First-principles data

formula	symmetry	theory	result
A-lanthana	-	DFT-r2SCAN	volume of the conventional unit cell (Z = 1) 81.88 Å³
tantalum arsenide	Fm3̄m, cubic	DFT-PBEsol	cell volume 141.6 Å³; number of formula units Z 4
SSb₃Sc₄	Cmmm, orthorhombic	r2SCAN+SOC	cell volume (Z = 2) 376.1 Å³
scandium cobalt hydride ScCoH₂	Pmmm, orthorhombic	DFT-PBEsol	cell volume (Z = 1) 35.95 Å³
titanium aluminum germanide Ti₂AlGe₃	Amm2, orthorhombic	DFT-r2SCAN	unit cell volume 190.0 Å³; number of atoms in the cell 12
niobium tungsten platinum silicide NbW₂Pt₂Si₆	Cm, monoclinic	DFT-r2SCAN	unit-cell volume 318.7 Å³; number of atoms in the cell 22
3R-CuO₂Y	-	DFT (LDA)	cell volume V (hexagonal axes) 176.1 Å³; number of formula units Z 3
scandium molybdenum nitride Sc₂MoN₄	P6₃mc, hexagonal	DFT-r2SCAN	unit-cell volume 352.0 Å³; number of atoms in the cell 28